Within DFT (r2SCAN), Tl2AmP4O12 (I-4) is found to have a cell volume V of 591.3 Å³ and a number of formula units Z of 2.